First-principles data

Within r²SCAN, static, by perturbation theory, AlWO₃F₃ (No. 146) is found to have a powder d_eff in the static limit of 1.02 pm/V and a static SHG coefficient d for parallel polarizations in the optimal direction of 2.15 pm/V. Within r²SCAN, static, by perturbation theory, Sr₂SnS₄ (No. 40) is found to have a powder d_eff in the static limit of 10.09 pm/V and a static SHG coefficient d for parallel polarizations in the optimal direction of 15.83 pm/V.